Calculated properties

1. amorphous SiO2/largely crystalline HfO2 with a mixed oxide layer of 75% Sc and 25% In: r2SCAN (remark: a learned potential made the glass) shift in threshold voltage -0.006 V, added stack thickness Δt 2.197 Å, excess energy per cation over the crystalline oxide 0.263 eV
2. amorphous SiO2/largely crystalline HfO2 with an oxide layer of 50% Mg and 50% Rb: r2SCAN (remark: a learned potential made the glass) shift in threshold voltage -1.329 V, added stack thickness Δt 2.151 Å, excess energy per cation over the crystalline oxide -0.940 eV